First-principles data

compound & symmetry & method & result \\
\hline
SnMnCuS$_4$ & Imma & r2SCAN & elastic constant (C11) 127 GPa; elastic constant (C12) 35.7 GPa; elastic constant (C13) 69.6 GPa; elastic constant (C22) 145 GPa; elastic constant (C23) 76.4 GPa; elastic constant (C33) 95.0 GPa \\
AgCaBaF$_7$ & P2$_1$/c & r2SCAN & elastic constant (C46) -8.6 GPa \\
Zn$_4$PtRh & C2/m & r2SCAN & elastic constant (C46) -2.9 GPa \\
MgAlBO4 & Pnma & r2SCAN & elastic constant (C11) 271 GPa; elastic constant (C12) 100 GPa; elastic constant (C13) 83.0 GPa; elastic constant (C22) 364 GPa; elastic constant (C23) 93.8 GPa; elastic constant (C33) 460 GPa \\
In$_2$Zr & Cmmm & r2SCAN & elastic constant (C44) 53.6 GPa; elastic constant (C55) 63.7 GPa; elastic constant (C66) 51.5 GPa \\
Ca$_4$SiN$_4$ & P$\bar{1}$ & r2SCAN & elastic constant (C24) 16.4 GPa; elastic constant (C25) 19.0 GPa; elastic constant (C26) 12.4 GPa; elastic constant (C34) -18.6 GPa; elastic constant (C35) -23.3 GPa; elastic constant (C36) 5.7 GPa \\
PdRhLa$_2$ & P2$_1$/m & r2SCAN & elastic constant (C11) 85.7 GPa; elastic constant (C12) 67.5 GPa; elastic constant (C13) 53.4 GPa; elastic constant (C22) 97.3 GPa; elastic constant (C23) 71.0 GPa; elastic constant (C33) 105 GPa \\
AgCu$_2$Ca$_5$ & I4/mcm & r2SCAN & elastic constant (C11) 52.3 GPa; elastic constant (C12) 21.5 GPa; elastic constant (C13) 25.4 GPa; elastic constant (C33) 44.6 GPa; elastic constant (C44) 16.6 GPa; elastic constant (C66) 16.7 GPa \\
MgNb$_2$O$_6$ (magnesium metaniobate) & P2$_1$/c & r2SCAN & elastic constant (C44) 49.0 GPa; elastic constant (C55) 79.9 GPa; elastic constant (C66) 66.4 GPa; elastic constant (C15) -15.8 GPa; elastic constant (C25) -10.2 GPa; elastic constant (C35) -7.3 GPa \\
MgGeN$_2$ (magnesium germanium nitride) & Cm & r2SCAN & elastic constant (C46) 35.5 GPa \\
C$_{17}$H$_{20}$O & Cc & r²SCAN+rVV10 & elastic constant (C11) 24.1 GPa; elastic constant (C12) 10.0 GPa; elastic constant (C13) 5.5 GPa; elastic constant (C22) 15.4 GPa; elastic constant (C23) 8.3 GPa; elastic constant (C33) 14.5 GPa \\
LiTiP2O7 & P21 & r²SCAN+U and HSE06 & elastic constant (C46) -14.9 GPa \\
Mn$_3$Ca$_4$O$_{10}$ & Pbca & r²SCAN+U & elastic constant (C11) 275 GPa; elastic constant (C12) 113 GPa; elastic constant (C13) 135 GPa; elastic constant (C22) 269 GPa; elastic constant (C23) 111 GPa; elastic constant (C33) 293 GPa \\
Zn$_2$Sr$_3$Sb$_4$ & C2/m & r²SCAN+rVV10 & elastic constant (C44) 32.3 GPa; elastic constant (C55) 27.5 GPa; elastic constant (C66) 21.8 GPa; elastic constant (C15) 5.7 GPa; elastic constant (C25) -0.6 GPa; elastic constant (C35) 3.8 GPa \\
C$_{15}$H$_{26}$Br$_2$N$_2$Zn & P1 & r²SCAN+rVV10 & elastic constant (C44) 6.9 GPa; elastic constant (C55) 8.0 GPa; elastic constant (C66) 5.4 GPa; elastic constant (C14) 2.1 GPa; elastic constant (C15) 0.4 GPa; elastic constant (C16) 3.6 GPa \\
Y2Co5B4 & Fmmm & r2SCAN & elastic constant (C11) 388 GPa; elastic constant (C12) 98.6 GPa; elastic constant (C13) 117 GPa; elastic constant (C22) 271 GPa; elastic constant (C23) 151 GPa; elastic constant (C33) 353 GPa \\